Calculated properties

* Ba$_2$Ag$_3$Ga (space group No. 44): r2SCAN g(E$_F$) 0.64 per eV per atom
* YZn$_8$ (space group No. 139): r2SCAN g(E$_F$) 0.29 per eV per atom
* La$_2$CuZn$_3$Ga$_4$ (space group No. 115): r2SCAN g(E$_F$) 0.34 per eV per atom
* La$_5$GaBi$_2$ (space group No. 55): r2SCAN+rVV10 g(E$_F$) 0.83 per eV per atom
* Ni$_2$Ru$_4$Pt$_3$ (space group No. 12): r2SCAN g(E$_F$) 0.86 per eV per atom
* La$_3$RuBi (space group No. 62): r2SCAN+rVV10 g(E$_F$) 0.58 per eV per atom
* Sc$_5$MgZn$_4$ (space group No. 123): r2SCAN g(E$_F$) 0.85 per eV per atom
* Ba$_6$RhPtAu$_2$ (space group No. 146): r2SCAN g(E$_F$) 0.69 per eV per atom